Calculated properties

1. W3VSi2C6 (P3m1): WC unit cell volume (Z = 1) 140.1 Å³